Computed values

niobium manganese silicide (Nb₄MnSi) (P4/mcc, #124) / r2SCAN / ΔHf -0.2 eV/atom
zinc perrhenate (P3̄m1, #164) / r²SCAN+rVV10 / ΔHf -1.7 eV/atom
CrFePd6 (P4/mmm) / r2SCAN / ΔHf -0.1 eV/atom
Re₃S₃SeTe₂ (Cm, #8) / r²SCAN+D3(BJ) / ΔHf -0.2 eV/atom
Gd2TaSnC2 (P63/mmc) / r2SCAN / ΔHf -0.6 eV/atom
thallium strontium vanadium oxide (Tl₂SrV₂O₇) (R32, #155) / r2SCAN / ΔHf -2.4 eV/atom
Be2MgCdSe4 (I-4) / LDA / ΔHf -0.8 eV/atom
SnPbSeTe (P2/m, #10) / PET-OMat-S (machine-learned potential) / ΔHf -0.4 eV/atom
GaAlZn₃CdNa₂S₈ (P1, #1) / r2SCAN / ΔHf -1.1 eV/atom
GaB₂NSb₂ (P3m1, #156) / HSE06 / ΔHf 0.2 eV/atom
TaNb3P8 (P1) / WC (remark: doubtful: it includes the strain energy of another functional's geometry) / ΔHf -0.8 eV/atom
AgHg2InSe4 (I-42m) / r²SCAN+rVV10 / ΔHf -0.4 eV/atom
Ti₂Ru₃Al intermetallic (P4/mmm, #123) / PET-OMat-S (machine-learned potential) / ΔHf -0.8 eV/atom
lanthanum zirconium antimonide (La₃ZrSb₅) (P6₃/mcm, #193) / r²SCAN+rVV10 / ΔHf -1.2 eV/atom
Fe3Co (Imma) / r2SCAN / ΔHf -0.1 eV/atom
SnPbSSe (P2/m, #10) / PET-OMAD-S (machine-learned potential) / ΔHf -0.5 eV/atom
Bi₃TeO₉B (P6₃, #173) / rVV10 / ΔHf -1.6 eV/atom
thallium cadmium tin selenide (Tl₂CdSnSe₄) (I4̄2m, #121) / BEEF-vdW / ΔHf -0.5 eV/atom
MnGe₂O₅ (P1̄, #2) / PBEsol (remark: not the ground state) / ΔHf -1.6 eV/atom
cinnabar (mercuric sulfide) / r²SCAN+rVV10 / ΔHf -0.2 eV/atom; vs experiment: formation enthalpy = -58.2 kJ/mol (α (cinnabar), 298 K)
TaGeTe4 (Cmc21) / HSE06+D3(BJ) (remark: doubtful: it includes the strain energy of another functional's geometry) / ΔHf -0.2 eV/atom
rubidium silver calcium hydride (RbAgCaH₄) (I4mm, #107) / OFR2 / ΔHf 0.0 eV/atom
Ta₄RePt₂ intermetallic (I4/mmm, #139) / PBEsol / ΔHf -0.5 eV/atom
tantalum niobium palladium telluride (TaNbPdTe₆) (Cm, #8) / r²SCAN+rVV10 / ΔHf -0.4 eV/atom